Computed values

With PBEsol, we obtain for HfGeTi2O8 (P422) a conventional cell volume of 117.3 Å³, a number of atoms in the cell of 12 and a volume per atom of 9.777 Å³.
Calculations on VSi3 (I4/mmm) with PBEsol yield a conventional cell volume of 101.7 Å³, a number of atoms in the cell of 8 and a volume per atom of 12.72 Å³.